Calculated properties

Q: What does r²SCAN give for the La-Sc-Pd-Ga compound La$_{2}$ScPd$_{4}$Ga$_{3}$ (P-4m2)?
A: The shear modulus is 20.0 GPa, the Young's modulus is 56.2 GPa, the Poisson ratio is 0.40, the density is 7.86 g/cm³, the hydrostatic bulk modulus is 97.7 GPa and the universal anisotropy index is 0.37.